GaRu₂Zr (P4/mmm) / r2SCAN meta-GGA / energy above hull: 2 meV/atom / cohesive energy: 5.88 eV/atom / states at Fermi level: 0.53 per eV per atom / unenhanced Sommerfeld coefficient: 4.96 mJ/(mol K²) / density: 9.87 g/cm³
Au₇Pd₄Y (P1̄) / r2SCAN meta-GGA / energy above hull: 33 meV/atom / cohesive energy: 4.04 eV/atom / states at Fermi level: 0.32 per eV per atom / unenhanced Sommerfeld coefficient: 9.1 mJ/(mol K²) / density: 15.19 g/cm³ / formation energy with spin-orbit coupling: -0.339 eV/atom
COTi₂ (R3m) / PBEsol+DMFT / electronic heat capacity coefficient γ: 2.524 mJ/(mol K²)
BiSnY₂ (Cmcm) / r2SCAN+rVV10 / energy above hull: 23 meV/atom / cohesive energy: 4.67 eV/atom / states at Fermi level: 0.35 per eV per atom / unenhanced Sommerfeld coefficient: 3.28 mJ/(mol K²) / density: 7.18 g/cm³ / formation energy with spin-orbit coupling: -0.986 eV/atom
FeCo3 (P63/mmc) / PBEsol+DMFT / electronic heat capacity coefficient γ: 63.64 mJ/(mol K²)
wurtzite InSb / r2SCAN+rVV10 / isochoric heat capacity (50 K): 23.2 J/(mol K) / isochoric heat capacity (100 K): 38.4 J/(mol K) / isochoric heat capacity (200 K): 46.4 J/(mol K) / isochoric heat capacity (298 K): 48.2 J/(mol K) / isochoric heat capacity (600 K): 49.4 J/(mol K) / isochoric heat capacity (1000 K): 49.8 J/(mol K); vs expt.: InSb (F-43m): heat capacity = 12.3 cal/(mol K) (298 K, calorimetry)
MgO₄Ru (P2₁/c) / r2SCAN meta-GGA / vibrational entropy (50 K): 4.2 J/(mol K) / vibrational entropy (100 K): 18.6 J/(mol K) / vibrational entropy (200 K): 59.4 J/(mol K) / vibrational entropy (298 K): 98.4 J/(mol K) / vibrational entropy (600 K): 186.6 J/(mol K) / vibrational entropy (1000 K): 259.2 J/(mol K)
amorphous In₀.₇Si₀.₂₁Zn₀.₀₉O₁.₅₆ / r2SCAN+rVV10 (remark: a learned potential made the glass) / vibrational entropy at 300 K: 2.48 k_B per atom / zero-point energy: 70.4 meV/atom
HfNTa₂ (P4/nmm) / PBEsol+DMFT at 600 K with a fixed double counting / magnetic ions' share of the states at the poorer edge of the gap by DMFT, taken as 0 if there is no gap or a wide band sets it: 0.00 % / electronic heat capacity coefficient by DMFT: 6.44 mJ/(mol K²)
N₈O₆P₆Sr₃ (P3̄) / r2SCAN meta-GGA / vibrational entropy (50 K): 28 J/(mol K) / vibrational entropy (100 K): 92 J/(mol K) / vibrational entropy (200 K): 230 J/(mol K) / vibrational entropy (298 K): 352 J/(mol K) / vibrational entropy (600 K): 649 J/(mol K) / vibrational entropy (1000 K): 911 J/(mol K)
Ba2AgAu3Sb4 (P-4m2) / r2SCAN+rVV10 / energy above hull: 4 meV/atom / cohesive energy: 3.68 eV/atom / states at Fermi level: 0.38 per eV per atom / unenhanced Sommerfeld coefficient: 8.9 mJ/(mol K²) / density: 9.17 g/cm³ / formation energy with spin-orbit coupling: -0.655 eV/atom
C₁₂Cr₈La₂₀Te₇ (Fm3̄m) / r2SCAN meta-GGA / energy above hull: 0.0 meV/atom / cohesive energy: 5.33 eV/atom / states at Fermi level: 0.40 per eV per atom / unenhanced Sommerfeld coefficient: 43.7 mJ/(mol K²) / density: 6.26 g/cm³ / formation energy with spin-orbit coupling: -0.780 eV/atom
AuIn₄Zn (P4/mmm) / r2SCAN meta-GGA / energy above hull: 0.0 meV/atom / cohesive energy: 2.58 eV/atom / states at Fermi level: 0.36 per eV per atom / unenhanced Sommerfeld coefficient: 5.04 mJ/(mol K²) / density: 8.51 g/cm³ / formation energy with spin-orbit coupling: -0.173 eV/atom
(110) CoLaPdSb₂ surface (P4/nmm), 6.8 Å film / PBEsol+DMFT / electronic heat capacity coefficient γ: 13.210 mJ/(mol K²)
FeMnO₆Si₂ (C2/c) / r2SCAN+U / isochoric heat capacity (50 K): 24 J/(mol K) / isochoric heat capacity (100 K): 68 J/(mol K) / isochoric heat capacity (200 K): 131 J/(mol K) / isochoric heat capacity (298 K): 169 J/(mol K) / isochoric heat capacity (600 K): 220 J/(mol K) / isochoric heat capacity (1000 K): 237 J/(mol K)
Li8Zn2Ge3 (R-3c) / r2SCAN meta-GGA / energy above hull: 0.0 meV/atom / cohesive energy: 2.48 eV/atom / states at Fermi level: 0.10 per eV per atom / unenhanced Sommerfeld coefficient: 3.0 mJ/(mol K²) / density: 3.42 g/cm³